DFT results

Zirconium replacing dysprosium (Zr_Dy) in tetragonal NbDyO4 was studied in DFT-HSE06 (remark: further charges may be stable; 4f levels left out), where its (0/+) donor level above the valence band equals 4.48 eV and its (0/+) donor level below the conduction band equals 0.98 eV.